With r²SCAN with HSE06 band edges, we obtain for Mg on Zn's site in MgZnO2 [R-3m] (in the growth that favours it most) (remark: Its formation energy is below zero at every Fermi level, so either the crystal takes up this defect in bulk, or a competing phase that would limit it isn't listed) a defect formation enthalpy with the Fermi energy at midgap of -0.32 eV.
With r²SCAN with HSE06 band edges, we obtain for the O_i defect in alpha-TiY2O5 (in the growth that favours it most) (remark: further charges may be stable) a defect formation enthalpy with the Fermi energy at midgap of 1.34 eV.